crystal & space group & method & V/N [Å³ per atom] \\
\hline
PdW4 & Fmmm & GGA-PBEsol & 15.4 \\
Na6Si3OS8 & P21/c & LAK & 21.7 \\
Ga2RuCa6 & P-62m & r²SCAN & 27.9 \\
PuThLa2Se4 & P2/m & r2SCAN+rVV10 & 26.9 \\